Calculated properties

Task: estimate the AM05 result for BaAuZn2Sn (space group I4mm).
Answer: unit cell volume 234.8 Å³ and number of formula units Z 2

Task: estimate the DFT (LDA) result for GaYSe3 (space group P3m1).
Answer: cell volume 125.5 Å³ and number of atoms in the cell 5

Q: What does PBE+D3(BJ) give for beta-Mg3As2 (space group P-3m1)?
A: The volume of the unit cell (Z = 1) is 105.4 Å³ and the volume per atom is 21.08 Å³.

Task: estimate the DFT-PBE result for Ca2ZrTiO6 (space group Pmm2).
Answer: cell volume 137.5 Å³, number of formula units Z 1 and volume per atom 13.75 Å³

Task: estimate the DFT-PBEsol result for Zn2CoIr (space group P4/mmm) (remark: doubtful: it relaxed to a cell whose proportions differ from the given one's by over 8%).
Answer: unit cell volume 49.92 Å³ and number of atoms in the cell 4

Task: estimate the SevenNet-0 (machine-learned potential) result for ZrHfCO (space group P4/mmm).
Answer: conventional cell volume (4 atoms) 49.39 Å³

Q: What does r2SCAN+U+rVV10 give for CrCo2Cl6 (space group Pnnm)?
A: The volume of the unit cell (Z = 2) is 370.8 Å³.

Q: What does DFT (r2SCAN) give for ordered VGa0.75Al2.25 (space group Pmm2)?
A: The cell volume V is 229.6 Å³, the number of atoms in the cell is 16 and the volume per atom is 14.35 Å³.